r²SCAN gives VFe2Pt9 (P4/mmm) a bulk modulus of 252 GPa.

r2SCAN+rVV10 predicts that monoclinic Ag2CO3 has a bulk modulus of 75 GPa.

r²SCAN predicts that Zr2NbCo4Ge2Si2 (Immm) has a bulk modulus of 179 GPa.

PBEsol predicts that Na5CuSbAs (R3m) has a bulk modulus of 26 GPa.

r2SCAN+rVV10 gives LaGaBi2 (P4/mmm) a bulk modulus of 57 GPa.

r²SCAN gives ZnWN2 (R3m) a bulk modulus of 288 GPa.

r²SCAN gives Fe2P-type Pd2Ge a bulk modulus of 168 GPa.

r2SCAN+rVV10 predicts that K4ZnAs2 (R-3m) has a bulk modulus of 18 GPa.

r²SCAN predicts that SrMg6Zn3 (P21/m) has a bulk modulus of 41 GPa.

r²SCAN gives Pb2CrO5 (C2/m) a bulk modulus of 41 GPa.

r2SCAN+rVV10 gives K2PbO2 (P-1) a bulk modulus of 27 GPa.

r²SCAN gives Pd2In2Bi (P4/mbm) a bulk modulus of 101 GPa.

r²SCAN gives BaYNi2P2 (P-3m1) a bulk modulus of 99 GPa.

r²SCAN gives CrNi12Ga3 (P4/mmm) a bulk modulus of 202 GPa.

SevenNet-l3i5 (machine-learned potential) gives TaW7As8 (Cm) a bulk modulus of 166 GPa.

r²SCAN predicts that MgTiAl2 (P4/mmm) has a bulk modulus of 88 GPa.